- RbF2 (I4/mmm, No. 139): r²SCAN unit cell volume (6 atoms) 112.2 Å³
- La2S2Te (P-3m1, No. 164): PET-OMat-S (machine-learned potential) unit cell volume (Z = 1) 152.8 Å³, volume per atom 30.55 Å³
- Lu2Os3Zn (P63/mmc): r²SCAN unit cell volume 206.6 Å³, number of atoms in the cell 12
- BiAlV3 (R-3m, No. 166): r2SCAN+rVV10 unit cell volume (hexagonal axes) 519.9 Å³, number of formula units Z 6
- WO3 (P-421m, No. 113): SG4 unit cell volume (16 atoms) 223.5 Å³, volume per atom 13.97 Å³
- CoNb8 (I4/mmm, No. 139): GGA-PBEsol volume of the unit cell (Z = 2) 300.0 Å³, volume per atom 16.66 Å³
- VO (R3m): r2SCAN+U+rVV10 volume of the unit cell (hexagonal axes, Z = 21) 420.4 Å³, volume per atom 10.01 Å³
- Zn3As2 (P42/nmc, No. 137): r2SCAN+rVV10 cell volume 800.0 Å³, number of formula units Z 8
- TaCu3As2I2 (Imm2, No. 44): PET-OMat-S (machine-learned potential) unit cell volume (Z = 4) 827.5 Å³
- ZrCaO3 (Cmcm, No. 63): r²SCAN unit cell volume 525.8 Å³, number of atoms in the cell 40
- BaSrHfTiO6 (Pmm2): MACE-MPA-0 (machine-learned potential) unit cell volume 137.7 Å³, number of atoms in the cell 10, volume per atom 13.77 Å³
- NbLaBa2O6 (Fm-3m, No. 225): GGA-PBEsol cell volume (40 atoms) 644.3 Å³
- Ti2Sc3N5 (I4/mmm, No. 139): r²SCAN volume of the conventional unit cell 210.6 Å³, number of formula units Z 2
- WSeTe (P-3m1, No. 164): PET-MAD-S 1.6+D3(BJ) (machine-learned potential) volume of the conventional unit cell 138.2 Å³, number of atoms in the cell 6
- AlPd2Y (P63/mmc, No. 194): PET-OMAD-S (machine-learned potential) unit cell volume 146.0 Å³, number of atoms in the cell 8
- Sc2GeSe4 (R-3m, No. 166): r²SCAN volume of the conventional unit cell (hexagonal axes) 513.2 Å³, number of formula units Z 3